Calculated properties

GaAg4Te5 (I4/m) was studied in r²SCAN+rVV10, where its D(E_F) equals 0.48 per eV per atom.

InMgLaSr (P4mm) was studied in r2SCAN, where its D(E_F) equals 0.66 per eV per atom.

Within r2SCAN, La2Zn2Al (C2/m) is found to have a D(E_F) of 0.59 per eV per atom.

Within r²SCAN+rVV10, Pd2BaAs (I4_1/amd) is found to have a D(E_F) of 0.29 per eV per atom.

Sr2BaSiO (P4/mmm) was studied in r²SCAN+rVV10, where its D(E_F) equals 0.014 per eV per atom.

Within r2SCAN, Pt3YAs (I4mm) is found to have a D(E_F) of 0.39 per eV per atom.

Ga2In6Ag (C2/m) was studied in r2SCAN, where its D(E_F) equals 0.36 per eV per atom.

Within r2SCAN, RhCaB4 (Cmmm) is found to have a D(E_F) of 0.12 per eV per atom.

In5RhCa (P4/mmm) was studied in r2SCAN, where its D(E_F) equals 0.33 per eV per atom.

Within r2SCAN, Ca2Sr5 (C2/m) is found to have a D(E_F) of 0.90 per eV per atom.

Within r²SCAN+rVV10, Bi5PdBa8 (I-4) is found to have a D(E_F) of 0.77 per eV per atom.

Ni2RuCu (P4/mmm) was studied in r2SCAN, where its D(E_F) equals 0.80 per eV per atom.

IrMnS3 (R-3) was studied in r2SCAN, where its D(E_F) equals 0.30 per eV per atom.

IrAg3Br8 (R-3m) was studied in r²SCAN+rVV10, where its D(E_F) equals 0.85 per eV per atom.

Bi5RhMg2 (Cmcm) was studied in r²SCAN+rVV10, where its D(E_F) equals 0.42 per eV per atom.

SrMn4F12 (Im-3m) was studied in r²SCAN+U, where its D(E_F) equals 0.17 per eV per atom.

Within r2SCAN, AgBa4N (P2_1/c) is found to have a D(E_F) of 0.54 per eV per atom.

Ga2Zn3Ba2 (C2/m) was studied in r2SCAN, where its D(E_F) equals 0.64 per eV per atom.

RuCr2N (R3m) was studied in r2SCAN, where its D(E_F) equals 0.62 per eV per atom.

Te3Se (P4/mmm) was studied in r²SCAN+rVV10, where its D(E_F) equals 0.52 per eV per atom.

Ba2Au12Ga7 (P-3) was studied in r2SCAN, where its D(E_F) equals 0.42 per eV per atom.

Within r2SCAN, ZnCo6Fe5 (Immm) is found to have a D(E_F) of 0.15 per eV per atom.

IrCu5 (C2/m) was studied in r2SCAN, where its D(E_F) equals 0.53 per eV per atom.

Within r2SCAN, Zn8Pt (I4/mmm) is found to have a D(E_F) of 0.22 per eV per atom.